First-principles data

## MgInGaTe4 [I-4]
r2SCAN+rVV10 results
nearest-neighbour bond length d(Ga–Te): 2.63 angstrom
nearest-neighbour bond length d(In–Te): 2.81 angstrom
nearest-neighbour bond length d(Mg–Te): 2.81 angstrom

## Ba2Au [C2/m]
r2SCAN+rVV10 results
nearest-neighbour bond length d(Ba–Au): 3.33 angstrom

## LaNiCu11 [C2/m]
r2SCAN meta-GGA results
shortest Cu–Cu distance: 2.41 angstrom
nearest-neighbour bond length d(Ni–Cu): 2.41 angstrom
nearest-neighbour bond length d(La–Cu): 3.02 angstrom

## CaAg4In6 [I-42m]
r2SCAN meta-GGA results
nearest-neighbour bond length d(Ag–In): 2.68 angstrom
nearest-neighbour bond length d(Ca–Ag): 3.39 angstrom

## Ca4AuBi2 [R-3m]
r2SCAN+rVV10 results
nearest-neighbour bond length d(Ca–Au): 3.17 angstrom
nearest-neighbour bond length d(Ca–Bi): 3.18 angstrom

## Ta2RuRh [C2/m]
r2SCAN meta-GGA results
nearest-neighbour bond length d(Ta–Rh): 2.67 angstrom
nearest-neighbour bond length d(Ta–Ru): 2.67 angstrom

## In2NpCl3F3 [Amm2]
r2SCAN meta-GGA results
nearest-neighbour bond length d(Np–F): 2.32 angstrom
nearest-neighbour bond length d(Np–Cl): 2.76 angstrom
nearest-neighbour bond length d(In–F): 2.91 angstrom

## PdAg [I41/amd]
r2SCAN meta-GGA results
shortest Ag–Ag distance: 2.83 angstrom
shortest Pd–Pd distance: 2.83 angstrom

## YScIn6 [P4/mmm]
r2SCAN meta-GGA results
shortest In–In distance: 3.17 angstrom
nearest-neighbour bond length d(Sc–In): 3.17 angstrom
nearest-neighbour bond length d(Y–In): 3.22 angstrom

## Sc6SbS5 [C2/m]
r2SCAN meta-GGA results
nearest-neighbour bond length d(Sc–S): 2.52 angstrom
nearest-neighbour bond length d(Sc–Sb): 2.81 angstrom

## C14H18O2 [P-1]
r2SCAN+rVV10 results
nearest-neighbour bond length d(H–O): 0.98 angstrom
nearest-neighbour bond length d(C–H): 1.08 angstrom
nearest-neighbour bond length d(C–O): 1.22 angstrom
shortest C–C distance: 1.33 angstrom

## Ti6MoFe5 [Immm]
r2SCAN meta-GGA results
nearest-neighbour bond length d(Ti–Fe): 2.56 angstrom
nearest-neighbour bond length d(Ti–Mo): 2.63 angstrom

## Ba3Zn2Sn2 [C2/m]
r2SCAN meta-GGA results
nearest-neighbour bond length d(Zn–Sn): 2.81 angstrom
nearest-neighbour bond length d(Ba–Zn): 3.31 angstrom

## Na2CuRhCl6 [R3]
r2SCAN meta-GGA results
nearest-neighbour bond length d(Rh–Cl): 2.38 angstrom
nearest-neighbour bond length d(Cu–Cl): 2.45 angstrom
nearest-neighbour bond length d(Na–Cl): 2.74 angstrom

## Sr2GeS8O28 [P21/c]
r2SCAN meta-GGA results
nearest-neighbour bond length d(S–O): 1.42 angstrom
nearest-neighbour bond length d(Ge–O): 1.86 angstrom
nearest-neighbour bond length d(Sr–O): 2.53 angstrom

## Rb7H5Cl [Cmcm]
r2SCAN+rVV10 results
nearest-neighbour bond length d(Rb–H): 2.84 angstrom
nearest-neighbour bond length d(Rb–Cl): 3.31 angstrom

## Zn2VIO7 [Pc]
r2SCAN meta-GGA results
nearest-neighbour bond length d(V–O): 1.67 angstrom
nearest-neighbour bond length d(I–O): 1.82 angstrom
nearest-neighbour bond length d(Zn–O): 1.98 angstrom

## YScIrO6 [P-31c]
r2SCAN meta-GGA results
nearest-neighbour bond length d(Ir–O): 1.93 angstrom
nearest-neighbour bond length d(Sc–O): 2.09 angstrom
nearest-neighbour bond length d(Y–O): 2.29 angstrom

## SrI2·H2O [Pnma]
r2SCAN meta-GGA results
nearest-neighbour bond length d(O–H): 0.97 angstrom
nearest-neighbour bond length d(Sr–O): 2.68 angstrom
nearest-neighbour bond length d(H–I): 2.92 angstrom

## YRh4Ga6 [P-6m2]
r2SCAN meta-GGA results
nearest-neighbour bond length d(Rh–Ga): 2.51 angstrom
nearest-neighbour bond length d(Y–Ga): 3.12 angstrom

## Sr6NiAu2 [R-3]
r2SCAN meta-GGA results
nearest-neighbour bond length d(Sr–Ni): 3.00 angstrom
nearest-neighbour bond length d(Sr–Au): 3.10 angstrom

## Mg30ZnVO32 [P4/mmm]
r2SCAN+U results
nearest-neighbour bond length d(Mg–O): 2.07 angstrom
nearest-neighbour bond length d(Zn–O): 2.08 angstrom
nearest-neighbour bond length d(V–O): 2.13 angstrom

## Ca6AsP2Cl3 [C2/m]
r2SCAN+rVV10 results
nearest-neighbour bond length d(Ca–P): 2.81 angstrom
nearest-neighbour bond length d(Ca–As): 2.86 angstrom
nearest-neighbour bond length d(Ca–Cl): 3.02 angstrom

## AmZrF6 [Cmme]
r2SCAN meta-GGA results
nearest-neighbour bond length d(Zr–F): 2.04 angstrom
nearest-neighbour bond length d(Am–F): 2.51 angstrom

## Ca3Ag3Al8 [Immm]
r2SCAN meta-GGA results
nearest-neighbour bond length d(Ag–Al): 2.64 angstrom
shortest Al–Al distance: 2.69 angstrom
nearest-neighbour bond length d(Ca–Al): 3.14 angstrom

## C5H8O5 [C2]
r2SCAN+rVV10 results
nearest-neighbour bond length d(H–O): 0.98 angstrom
nearest-neighbour bond length d(C–H): 1.08 angstrom
nearest-neighbour bond length d(C–O): 1.22 angstrom

## Hf3MnB7 [Cmcm]
r2SCAN meta-GGA results
shortest B–B distance: 1.74 angstrom
nearest-neighbour bond length d(Mn–B): 2.20 angstrom
nearest-neighbour bond length d(Hf–B): 2.46 angstrom

## K2AgCr2O8·2H2O [P-1]
r2SCAN meta-GGA results
nearest-neighbour bond length d(O–H): 0.99 angstrom
nearest-neighbour bond length d(Cr–O): 1.61 angstrom
nearest-neighbour bond length d(Ag–O): 2.12 angstrom
nearest-neighbour bond length d(K–O): 2.74 angstrom

## Gd2MgSe4 [Fd-3m]
r2SCAN+rVV10 results
nearest-neighbour bond length d(Mg–Se): 2.60 angstrom
nearest-neighbour bond length d(Gd–Se): 2.88 angstrom

## CeNpS4 [P4/mmm]
r2SCAN meta-GGA results
nearest-neighbour bond length d(Np–S): 2.81 angstrom
nearest-neighbour bond length d(Ce–S): 2.84 angstrom

## orthorhombic MnCoSi [Pnma]
r2SCAN meta-GGA results
nearest-neighbour bond length d(Co–Si): 2.24 angstrom
nearest-neighbour bond length d(Mn–Si): 2.54 angstrom

## Sr7CaPd2O12 [R32]
r2SCAN meta-GGA results
nearest-neighbour bond length d(Pd–O): 2.04 angstrom
nearest-neighbour bond length d(Ca–O): 2.35 angstrom
nearest-neighbour bond length d(Sr–O): 2.44 angstrom